Simulation summary

rubidium tetrafluoroborate (RbBF₄) (space group I4₁/amd, #141) by r2SCAN0 -> conventional cell volume (24 atoms) 351.6 Å³
La₂Au₂In (space group P4/mbm, #127) by DFT-PBE -> conventional cell volume (Z = 2) 271.1 Å³
BaCuAs (space group I4₁md, #109) by DFT-PBEsol -> conventional cell volume 287.3 Å³, number of formula units Z 4
C₂₄H₁₅F₆O₈SbS₈ (space group P1̄, #2) by r2SCAN+rVV10 -> conventional cell volume (Z = 1) 706.6 Å³
SrMoF₆ (space group Fm3̄m, #225) by DFT-r2SCAN -> conventional cell volume 668.5 Å³, number of atoms in the cell 32, volume per atom 20.89 Å³
zinc-blende aluminum phosphide by GFN1-xTB (tight binding) -> conventional cell volume 172.0 Å³, number of atoms in the cell 8, volume per atom 21.50 Å³
TlCu₄F₇ (space group Immm, #71) by DFT-r2SCAN -> conventional cell volume 320.6 Å³, number of formula units Z 2
ThSn2Te4 (space group I-42d) by r2SCAN+rVV10 -> conventional cell volume 893.8 Å³, number of formula units Z 4
BeZn₂Te₃ (space group P3m1, #156) by DFT-r2SCAN -> conventional cell volume (Z = 1) 159.6 Å³
WRu₂Ni (space group P4/mmm, #123) by r2SCAN+rVV10 -> conventional cell volume 52.78 Å³, number of formula units Z 1, volume per atom 13.20 Å³
Ta₂CoCu (space group I4/mmm, #139) by PET-OMat-S (machine-learned potential) -> conventional cell volume 234.9 Å³, number of atoms in the cell 16, volume per atom 14.68 Å³
Ag (space group Fm-3m) by DFT-PBEsol -> conventional cell volume 66.48 Å³, number of atoms in the cell 4